DFT results

Compound	Space group	Theory	Remark	Magnetic moment [μB per atom]
TmSc3O6	I212121	r²SCAN	4f moments left out	0.00